First-principles data

According to HSE06+BSE, carbon dioxide (CO2) in C2, no. 5 ((001)-plane biaxial strain: -1%) has a binding energy of the lowest direct exciton of 1.674 eV, an energy of the lowest bright exciton of 8.470 eV and a refractive index at 589 nm with excitons of 1.696. Measurements on unstrained CO2 (cubic) find a refractive index of 1.4 (at 589 nm, solid CO2).

According to r2SCAN+U, Ca2NiSbO6 in P21/m, no. 11 has a field gradient Vzz (Ni) of 3.71 ×10²¹ V/m², a field gradient's asymmetry (Ni) of 0.34, a quadrupole coupling size (Ni) of 14.5 MHz, a highest NQR line (Ni) of 7.41 MHz, a field gradient Vzz (Sb) of 10.5 ×10²¹ V/m² and a field gradient's asymmetry (Sb) of 0.82.

According to PBEsol, CsAuMnTe2 in Cmme (on the lattice of CsAuHgTe2) has a lowest optical phonon at the zone centre (negative if imaginary) of -26.00 cm⁻¹.

According to MACE-MPA-0 (machine-learned potential), Ba4Co in Pm-3m has an energy of formation of 0.2 eV per atom.